First-principles data

r2SCAN with HSE06 band edges gives Ge_B in CoBO3 (R-3c, #167) (reservoirs: phases into which the host would decompose) a formation energy for EF in the middle of the band gap of 1.98 eV.
r2SCAN+rVV10 with HSE06 band edges predicts that V_Tm in TmOI (thulium oxyiodide) (P4/nmm, #129) (at the defect's most favorable μ limit) (remark: further charges may be stable) has a formation energy for EF in the middle of the band gap of 3.32 eV.
r2SCAN+rVV10 with HSE06 band edges gives La_Ba in BaGa2Se4 (Cccm, #66) (at the defect's most favorable μ limit) (remark: further charges may be stable) a formation energy for EF in the middle of the band gap of -0.04 eV.
r2SCAN+rVV10 with HSE06 band edges gives Br_S in PtS2 (platinum disulfide) (R-3m, #166) (at the defect's most favorable μ limit) a formation energy for EF in the middle of the band gap of 1.56 eV.
r2SCAN+rVV10 with HSE06 band edges gives interstitial H in LaInGeS4 (P21) (in the growth that favours it most) a formation energy for EF in the middle of the band gap of 1.38 eV.
r2SCAN with HSE06 band edges predicts that Ni_Ga in BaGa4O7 (Pmn21, #31) (4b (0.25 0.19 0.48), allowed μi giving the lowest defect E_form) has a formation energy for EF in the middle of the band gap of 1.23 eV.
r2SCAN with HSE06 band edges gives Na_i in KNaS (Pnma, #62) (at the defect's most favorable μ limit) a formation energy for EF in the middle of the band gap of 0.36 eV.
r2SCAN+rVV10 with HSE06 band edges predicts that Co_As in SbAsTeSe2 (R3m, #160) (at the defect's most favorable μ limit) has a formation energy for EF in the middle of the band gap of 1.12 eV.